Computed values

- Nb₂AuAl₃ (P6₃/mmc, No. 194): DFT (r2SCAN) absolute value of the nuclear quadrupole coupling constant of aluminum 0.963 MHz, highest NQR transition frequency for Al 0.277 MHz
- Cd₃Hg₂S₅ (Imm2, No. 44), +0.75% equibiaxial strain in (001): CHGNet 0.3.0+D3(BJ) (machine-learned potential) atomic volume 26 Å³/atom
- LaCoGe (I4₁md, No. 109): DFT (r2SCAN) ρ 6.85 g/cm^3, energy relative to the most stable decomposition products 109 meV atom⁻¹, cohesive energy Ec 4.70 eV per atom, N(EF) 0.61 per eV per atom
- YAu₄In (Cmmm, No. 65): DFT-PBEsol atomic volume 20 Å³/atom
- Zr₂FeN (P2₁/m, No. 11), double counting: fixed, bands: pbesol, kelvin: 600: PBEsol+DMFT at 600 K with a fixed double counting, paramagnetic DMFT spectral gap in the paramagnetic state 0.0 eV, effective mass enhancement from dynamical mean-field theory 3.05, linear specific-heat coefficient γ (DMFT, per f.u.) 33.8 mJ/(mol K²), largest screened local moment along one axis from paramagnetic DMFT 1.55 μB, largest equal-time local moment along one axis in DMFT 2.26 μB
- BaSrTa₂O₇ (Immm, No. 71), Ba_Sr + Sr_Ba antisite pair, charge: 0: DFT (r2SCAN) formation energy of a pair of neighbouring anti-site defects 0.53 eV
- Li₂Cu₂ThSe₄ (C2/m, No. 12): DFT (r2SCAN) band gap Eg neglecting spin-orbit coupling (r2SCAN) 1.04 eV
- SrSi/Si(001) interface, with interfacial Pt: r2SCAN with HSE06 band edges (remark: this method failed its lab check) n-SBH 0.50 eV, p-SBH 0.62 eV